SnSc2Te4 in C2/m, monoclinic | r²SCAN+rVV10 shifted to the HSE06 gap | refractive index n for 589 nm light polarised at 14° to the c axis 4.20 | principal refractive index at 589 nm (11° from a) 4.55 | RI at 589 nm (along b) 5.13
Mn2NiLi5O8 in C2/m, monoclinic | r²SCAN+U shifted to the HSE06 gap | refractive index n for 589 nm light polarised at 48° to the c axis 2.23 | principal refractive index at 589 nm (14° from a) 2.44 | RI at 589 nm (along b) 2.47
IrCdKCl6 in P312, trigonal | r²SCAN+rVV10 shifted to the HSE06 gap | index of refraction at 589 nm for light polarized perpendicular to the c-axis 1.87 | n_c(589 nm) 1.82
TmTbS2Br2 in Pmm2, orthorhombic | r²SCAN+rVV10 shifted to the HSE06 gap | real part of the refractive index for E ∥ a at 589 nm 2.22 | RI at 589 nm (along b) 2.27 | n_c(589 nm) 2.12
ScSr2O3I in P4/nmm, tetragonal | r²SCAN+rVV10 shifted to the HSE06 gap | index of refraction at 589 nm for light polarized perpendicular to the c-axis 2.00 | n_c(589 nm) 2.03
USI3 in Imma, orthorhombic | r²SCAN+rVV10 shifted to the HSE06 gap | real part of the refractive index for E ∥ a at 589 nm 3.19 | RI at 589 nm (along b) 3.00 | n_c(589 nm) 2.32
MgB4O7 in Cmcm, orthorhombic | r²SCAN shifted to the HSE06 gap | real part of the refractive index for E ∥ a at 589 nm 1.67 | RI at 589 nm (along b) 1.68 | n_c(589 nm) 1.68
AmFeTeO6 in P-31c, trigonal | r²SCAN+U shifted to the HSE06 gap | index of refraction at 589 nm for light polarized perpendicular to the c-axis 2.07 | n_c(589 nm) 2.06
NbTiO4 in Cm, monoclinic | r²SCAN+U shifted to the HSE06 gap | refractive index n for 589 nm light polarised at 43° to the c axis 1.99 | n (λ = 589 nm, E at 3° to b) 2.35 | principal refractive index at 589 nm (19° from a) 2.59
AlCsP2Se2S5 in C2, monoclinic | r²SCAN+rVV10 shifted to the HSE06 gap | refractive index n for 589 nm light polarised almost normal to the a–b plane 2.22 | RI at 589 nm (along b) 2.39 | principal refractive index at 589 nm (5° from a) 2.41
EuK4Ge2Se6 in C2, monoclinic | r²SCAN+rVV10 shifted to the HSE06 gap | index of refraction at 589 nm for light polarized perpendicular to the ab-plane 2.13 | RI at 589 nm (along b) 2.35 | real part of the refractive index for E ∥ a at 589 nm 2.37
Zn2AgRbCl6 in C2/c, monoclinic | r²SCAN+rVV10 shifted to the HSE06 gap | refractive index n for 589 nm light polarised at 31° to the c axis 1.70 | RI at 589 nm (along b) 1.71 | principal refractive index at 589 nm (38° from a) 1.73
Hg2Ag2RbF7 in Immm, orthorhombic | r²SCAN shifted to the HSE06 gap | real part of the refractive index for E ∥ a at 589 nm 1.83 | RI at 589 nm (along b) 1.77 | n_c(589 nm) 1.75
C13H16AgClN2 in P-1, triclinic | r²SCAN+rVV10 shifted to the HSE06 gap | n (λ = 589 nm, E at 18° to b) 1.68 | principal refractive index at 589 nm (46° from a) 1.80 | refractive index n for 589 nm light polarised at 39° to the c axis 1.87
C8H5FeNO2 in P212121, orthorhombic | r²SCAN+rVV10 shifted to the HSE06 gap | real part of the refractive index for E ∥ a at 589 nm 1.80 | RI at 589 nm (along b) 1.82 | n_c(589 nm) 1.80
NpLaBa2S6 in P21/c, monoclinic | r²SCAN+rVV10 shifted to the HSE06 gap | RI at 589 nm (along b) 2.62 | principal refractive index at 589 nm (22° from a) 2.70 | refractive index n for 589 nm light polarised at 12° to the c axis 2.80
MoTl2F6 in P-3m1, trigonal | r²SCAN+U shifted to the HSE06 gap | index of refraction at 589 nm for light polarized perpendicular to the c-axis 1.87 | n_c(589 nm) 1.84
PbRbI3 in Pnma, orthorhombic | r²SCAN shifted to the HSE06 gap+SOC | real part of the refractive index for E ∥ a at 589 nm 2.47 | RI at 589 nm (along b) 2.60 | n_c(589 nm) 2.49
YCs3F7 in Cm, monoclinic | r²SCAN shifted to the HSE06 gap | refractive index n for 589 nm light polarised at 24° to the c axis 1.47 | principal refractive index at 589 nm (66° from a) 1.50 | RI at 589 nm (along b) 1.59
YPbTlBr6 in P-31c, trigonal | r²SCAN+rVV10 shifted to the HSE06 gap | index of refraction at 589 nm for light polarized perpendicular to the c-axis 2.09 | n_c(589 nm) 2.04
C8H18N12 in P-1, triclinic | r²SCAN+rVV10 shifted to the HSE06 gap | refractive index n for 589 nm light polarised at 36° to the c axis 1.54 | principal refractive index at 589 nm (23° from a) 1.74 | n (λ = 589 nm, E at 49° to b) 1.74
PuCdSr2O6 in P21/c, monoclinic | r²SCAN shifted to the HSE06 gap | principal refractive index at 589 nm (24° from a) 2.12 | refractive index n for 589 nm light polarised at 60° to the c axis 2.15 | RI at 589 nm (along b) 2.15
Fe2Sr3O5Br2 in I4/mmm, tetragonal | r²SCAN+U+rVV10 shifted to the HSE06 gap | index of refraction at 589 nm for light polarized perpendicular to the c-axis 2.09 | n_c(589 nm) 2.06
Ca3SbP in Pmmn, orthorhombic | r²SCAN+rVV10 shifted to the HSE06 gap | real part of the refractive index for E ∥ a at 589 nm 3.40 | RI at 589 nm (along b) 3.53 | n_c(589 nm) 4.48
NiF3 in C2, monoclinic | r²SCAN+U shifted to the HSE06 gap | principal refractive index at 589 nm (30° from a) 2.14 | RI at 589 nm (along b) 2.44 | refractive index n for 589 nm light polarised at 32° to the c axis 3.32
VCs2Cl6 in I4/mmm, tetragonal | r²SCAN+U+rVV10 shifted to the HSE06 gap | index of refraction at 589 nm for light polarized perpendicular to the c-axis 1.97 | n_c(589 nm) 1.93
Cs2TiW3O12 in R-3m | r²SCAN shifted to the HSE06 gap | index of refraction at 589 nm for light polarized perpendicular to the c-axis 2.30 | n_c(589 nm) 2.41
C6H8Ag5N3O11S2 in C2/m, monoclinic | r²SCAN+rVV10 shifted to the HSE06 gap | refractive index n for 589 nm light polarised at 42° to the c axis 1.88 | principal refractive index at 589 nm (41° from a) 2.01 | RI at 589 nm (along b) 2.01
ScTbTl2Te4 in P2/m, monoclinic | r²SCAN+rVV10 shifted to the HSE06 gap | RI at 589 nm (along b) 3.81 | refractive index n for 589 nm light polarised nearly normal to the b–c plane 3.83 | refractive index n for 589 nm light polarised at 7° to the c axis 3.91
Na2SrMnV2O8 in P21/c | r²SCAN+U shifted to the HSE06 gap | real part of the refractive index for E ∥ a at 589 nm 2.02 | n_c(589 nm) 2.04 | RI at 589 nm (along b) 2.04
Cr2NaRb3Cl9 in P-3m1, trigonal | r²SCAN+U+rVV10 shifted to the HSE06 gap | index of refraction at 589 nm for light polarized perpendicular to the c-axis 1.55 | n_c(589 nm) 1.39
C17H16N2O4S in P-1, triclinic | r²SCAN+rVV10 shifted to the HSE06 gap | principal refractive index at 589 nm (39° from a) 1.56 | refractive index n for 589 nm light polarised at 35° to the c axis 2.06 | n (λ = 589 nm, E at 44° to b) 2.28